According to r²SCAN+rVV10, YSbSe4 [No. 7] has a magnetic moment per formula unit of 0.00 μB.
At the DFT (PBE) level, HfNb2O7 [No. 166] shows a magnetic moment per formula unit of 0.00 μB.
According to r²SCAN+rVV10, ScTiSb [No. 63] has a magnetic moment per formula unit of 0.00 μB.
At the r²SCAN+rVV10 level, C22H16CuN10O6 [No. 2] shows a magnetic moment per formula unit of 1.00 μB.
According to HSE06 hybrid DFT, Co4CuSn5 [No. 123] (remark: another spin order may be lower) has a magnetic moment per formula unit of 4.44 μB.
At the DFT (PBEsol) level, Sc2MnAgC [No. 123] shows a magnetic moment per formula unit of 0.00 μB.
According to DFT (PBE), MnCd4S5 [No. 156] (remark: another spin order may be lower) has a magnetic moment per formula unit of 5.0 μB.
According to r²SCAN+U+rVV10, Na2AgNiBr6 [No. 1] has a magnetic moment per formula unit of 0.00 μB.
At the HSE06+D3 level, K3Al2SbTe3 [No. 5] shows a magnetic moment per formula unit of 0.00 μB.
At the r2SCAN meta-GGA level, PbLa2Te4 [No. 122] shows a magnetic moment per formula unit of 0.00 μB.
At the DFT-LDA level, SrRuFeGe2 [No. 22] (remark: another spin order may be lower) shows a magnetic moment per formula unit of 1.84 μB.
At the r2SCAN meta-GGA level, Mg2Sn7Te10 [No. 166] (remark: the magnetic order is undecided) shows a magnetic moment per formula unit of 0.23 μB.